r2SCAN gives EuSi2Zn2 [I4/mmm] a CIELAB lightness L* of 77, an a* value of 0.00, a b* value of 1 and a C* value in CIELAB color space of 1. r2SCAN gives HfP4Ti3 [P3m1] a theoretical energy band gap of 0.00 eV. r²SCAN+rVV10 with HSE06 band edges predicts that the RbCaF3(110) [Pm-3m]/BeTe(110) [F-43m] heterojunction has a VBM of RbCaF3 relative to BeTe of -5.89 eV and a CBM of RbCaF3 relative to BeTe of 0.44 eV. r2SCAN gives Cd substituting for Al (8-fold site) in NbCo2Al3 [P4/mmm] (1 in 12) a unit-cell parameter a of 2.863 Å, a length of lattice vector c of 9.734 Å, an average bond length at the dopant site (8 nearest neighbors) of 2.557 Å and a relative variation of the volume per atom of 2.176 %.